Simulation summary

According to r²SCAN, Sc3WB7 [Cmcm] has a bulk modulus K of 204 GPa.
According to MACE-MPA-0 (machine-learned potential), BaSr2Co3O6 [C2] has a bulk modulus K of 78 GPa.
According to r²SCAN, AuSn2S [R-3m] has a bulk modulus K of 66 GPa.
According to PBEsol, Dy6ReO12 [P21/c] has a bulk modulus K of 149 GPa.